| Formula | Functional | Remark | Result |
|---|---|---|---|
| Y/Ga2AsP (001) metal-semiconductor junction | r²SCAN with HSE06 band edges | this method failed a lab check: a barrier's change between two contacts on one III–V crystal; this method failed a lab check: a barrier's change between two nitrides or other such compounds on Si or Ge | barrier height ΦBn 0.574 eV; barrier height ΦBp 1.23 eV |
| hexagonal V2GaC (0001) on a rhombohedral CuGaO2 (11-20) substrate | r²SCAN+rVV10 with HSE06 band edges | this method failed a lab check: a barrier's change between two metals on one substrate | barrier height ΦBn 0.84 eV; barrier height ΦBp 1.60 eV |
| Ag (001) deposited on BaO-terminated BaTiO3 (001) | r²SCAN+rVV10 with HSE06 band edges | - | barrier height ΦBn 2.12 eV |
| Pt3Sn (111) deposited on rutile-type GeO2 (110) | r²SCAN+rVV10 with HSE06 band edges | - | barrier height ΦBn 1.38 eV |
| V/InAs (001) metal-semiconductor junction | r²SCAN with HSE06 band edges | this method failed a lab check: a barrier's change between two contacts on one III–V crystal; this method failed a lab check: a barrier's change between two nitrides or other such compounds on Si or Ge | barrier height ΦBn -0.376 eV; barrier height ΦBp 0.625 eV |
| cubic Y2C3 (110) on a cubic Ca3PN (110) substrate | r²SCAN+rVV10 with HSE06 band edges | this method failed a lab check: a barrier's change between two metals on one substrate | barrier height ΦBn 0.79 eV; barrier height ΦBp 0.82 eV |
| I4/mcm CuAl2(101) on P21/c ZrO2(111) | r²SCAN+rVV10 with HSE06 band edges | this method failed a lab check: a barrier's change between two metals on one substrate | barrier height ΦBn 0.539 eV; barrier height ΦBp 4.66 eV |
| cubic PaN (111) on an InSe (0001) [P-6m2] substrate | r²SCAN+rVV10 with HSE06 band edges | this method failed a lab check: a barrier's change between two metals on one substrate | barrier height ΦBn 0.62 eV; barrier height ΦBp 0.48 eV |